First-principles data

When InMoO4 (Cmmm) is calculated with r²SCAN+U, the isochoric specific heat at 298 K is 0.413 J/(g K).

We ran r²SCAN on AgAsO6Se (P312) and found that its isochoric specific heat at 298 K is 0.445 J/(g K).

When FMgSbSr (P4/nmm) is calculated with r²SCAN, the isochoric specific heat at 298 K is 0.371 J/(g K).

When Al2As2Ga2O9 (Pbam) is calculated with r²SCAN, the isochoric specific heat at 298 K is 0.544 J/(g K).

We ran r²SCAN on Ba2Ga2MgP4 (C2/m) and found that its isochoric specific heat at 298 K is 0.370 J/(g K).

We ran r²SCAN+U on BaInVF6 (P3m1) and found that its isochoric specific heat at 298 K is 0.479 J/(g K).

We ran r²SCAN+rVV10 on S3SiSn (P21/c) and found that its isochoric specific heat at 298 K is 0.445 J/(g K).

We ran r²SCAN+rVV10 on As2CuGa3Te2 (P-4m2) and found that its isochoric specific heat at 298 K is 0.278 J/(g K).

We ran r²SCAN on F6MgRh (P312) and found that its isochoric specific heat at 298 K is 0.672 J/(g K).

When lanthanum monosilicate (C2/c) is calculated with r²SCAN, the isochoric specific heat at 298 K is 0.389 J/(g K).

When Ni3O8Zn2 (C2/m) is calculated with r²SCAN+U, the isochoric specific heat at 298 K is 0.523 J/(g K).

When MgGa2Te2Se2 (P1) is calculated with r²SCAN+rVV10, the isochoric specific heat at 298 K is 0.286 J/(g K).

We ran r²SCAN on As2Mg4O (I4/mmm) and found that its isochoric specific heat at 298 K is 0.588 J/(g K).

When CrMgO8P2Sr (P-1) is calculated with r²SCAN+U, the isochoric specific heat at 298 K is 0.619 J/(g K).

When As2BaSr2 (P-3m1) is calculated with r²SCAN+rVV10, the isochoric specific heat at 298 K is 0.263 J/(g K).

When AgAsO4 (C2/c) is calculated with r²SCAN, the isochoric specific heat at 298 K is 0.439 J/(g K).

We ran r²SCAN on MoN3Sr (P1) and found that its isochoric specific heat at 298 K is 0.411 J/(g K).

We ran r²SCAN on Sc3GaO6 (Cmc21) and found that its isochoric specific heat at 298 K is 0.623 J/(g K).

When AlF6Ir (R-3) is calculated with r²SCAN, the isochoric specific heat at 298 K is 0.461 J/(g K).

When CoO6Sc2Ti (R3) is calculated with r²SCAN+U, the isochoric specific heat at 298 K is 0.649 J/(g K).

We ran r²SCAN+rVV10 on Ag2MgGeTe4 (I-42m) and found that its isochoric specific heat at 298 K is 0.233 J/(g K).

We ran r²SCAN on SrInF5 (C2/c) and found that its isochoric specific heat at 298 K is 0.511 J/(g K).

When manganese(II) tellurite (Pnma) is calculated with r²SCAN+U, the isochoric specific heat at 298 K is 0.440 J/(g K).

When pseudolyonsite (copper(II) orthovanadate) is calculated with r²SCAN, the isochoric specific heat at 298 K is 0.574 J/(g K).

When AgCuGa2Se2Te2 (C2) is calculated with r²SCAN+rVV10, the isochoric specific heat at 298 K is 0.264 J/(g K).

We ran r²SCAN on AgF6Sr2 (Cmce) and found that its isochoric specific heat at 298 K is 0.508 J/(g K).

We ran r²SCAN on ZnInAlS4 (I-4) and found that its isochoric specific heat at 298 K is 0.458 J/(g K).

When Mn2O8V3 (C2/m) is calculated with r²SCAN+U, the isochoric specific heat at 298 K is 0.628 J/(g K).

We ran r²SCAN on Ba2F2Mn2OSe2 (I4/mmm) and found that its isochoric specific heat at 298 K is 0.352 J/(g K).

When As2InO8Y (I-4m2) is calculated with r²SCAN, the isochoric specific heat at 298 K is 0.457 J/(g K).

We ran r²SCAN on α-rubidium azide and found that its isochoric specific heat at 298 K is 0.571 J/(g K).

We ran r²SCAN on InMg2O6Ta (R3) and found that its isochoric specific heat at 298 K is 0.427 J/(g K).